Calculations on Cs₂HgO₂ (I4/mmm, No. 139) with PET-OMat-S (machine-learned potential) yield a conventional cell volume (Z = 2) of 303.2 Å³.
Calculations on NaSr2MnH6 (Fm-3m) with r2SCAN meta-GGA yield a conventional cell volume (40 atoms) of 452.4 Å³.
Calculations on Tl₄(TeO₃)₃ (P3₁, No. 144) with r2SCAN meta-GGA yield a conventional cell volume (48 atoms) of 960.5 Å³ and a volume per atom of 20.01 Å³.
With PET-MAD-S 1.6 (machine-learned potential), we obtain for HfMoP (P-62m, No. 189) a conventional cell volume of 141.3 Å³ and a number of formula units Z of 3.
Calculations on NbNiGe (P6₃mc, No. 186) with r2SCAN+rVV10 yield a conventional cell volume of 85.88 Å³, a number of atoms in the cell of 6 and a volume per atom of 14.31 Å³.
With r2SCAN meta-GGA, we obtain for Ag₁₅AuHg₃In₅ (P-3m1, No. 164) a conventional cell volume (Z = 2) of 905.8 Å³ and a volume per atom of 18.87 Å³.
Calculations on Sr6(O2)7 (P21/c) with r2SCAN meta-GGA yield a conventional cell volume of 1207 Å³ and a number of atoms in the cell of 80.
With r2SCAN meta-GGA, we obtain for NaO₃ (sodium ozonide) (Imm2, No. 44) a conventional cell volume of 103.5 Å³ and a number of formula units Z of 2.
With HSE06 hybrid DFT, we obtain for TiTa₄Mn₅ (P4/mmm, No. 123) a conventional cell volume (10 atoms) of 138.8 Å³.
With DFT-LDA, we obtain for ordered Al₀.₅Ga₀.₅ (Cm, No. 8) a conventional cell volume of 519.6 Å³ and a number of atoms in the cell of 24.
With r2SCAN meta-GGA, we obtain for Sr₄CoNbO₈ (Cmmm, No. 65) a conventional cell volume of 374.9 Å³ and a number of atoms in the cell of 28.
Calculations on Mg₃Y₂Co₂ (C2/m, No. 12) with vdW-DF2 yield a conventional cell volume (Z = 2) of 297.5 Å³.
With PET-OMat-S (machine-learned potential), we obtain for TaNi5 (P-1) a conventional cell volume (Z = 1) of 70.84 Å³.
With HSE06 hybrid DFT, we obtain for SrLaTa₂O₃N₃ (Pmc2₁, No. 26) a conventional cell volume of 262.2 Å³ and a number of atoms in the cell of 20.
With DFT (PBEsol), we obtain for RbNaCdF6 (P312) a conventional cell volume (9 atoms) of 171.4 Å³.
Calculations on fluorite-type PtSn₂ (Fm-3m, No. 225) with DFT (PBEsol) yield a conventional cell volume (12 atoms) of 269.9 Å³.
With r2SCAN meta-GGA, we obtain for CsLi₂Cl₂I (P2₁/m, No. 11) a conventional cell volume (12 atoms) of 380.7 Å³.
Calculations on HfOsSi (P2₁/m, No. 11) with r2SCAN meta-GGA yield a conventional cell volume (18 atoms) of 284.8 Å³.
With r2SCAN meta-GGA, we obtain for Li₂Pt₂Ga₃Si (P-4m2, No. 115) a conventional cell volume of 111.4 Å³, a number of atoms in the cell of 8 and a volume per atom of 13.93 Å³.
With HSE06 hybrid DFT, we obtain for SrNiSi₂ (R-3m, No. 166) a conventional cell volume (hexagonal axes, Z = 3) of 227.5 Å³ and a volume per atom of 18.95 Å³.
With r2SCAN+rVV10, we obtain for IrV₂O₇ (P-1, No. 2) a conventional cell volume of 338.4 Å³ and a number of formula units Z of 2.
With r2SCAN meta-GGA, we obtain for Sc2PtSn (P21/m) a conventional cell volume of 166.4 Å³, a number of atoms in the cell of 8 and a volume per atom of 20.80 Å³.
With r2SCAN meta-GGA, we obtain for Nb₄MoAl (P4/mmm, No. 123) a conventional cell volume of 102.9 Å³ and a number of atoms in the cell of 6.
Calculations on NiTh4N3 (Cmcm) with r2SCAN meta-GGA yield a conventional cell volume (Z = 4) of 581.1 Å³.